With PBEsol, we obtain for GaHf₂O₆Rb [P4/mmm, #123] (biaxially strained by +4.5% in the (110) plane) a mean in-plane stress (negative in compression) of 11.87 GPa.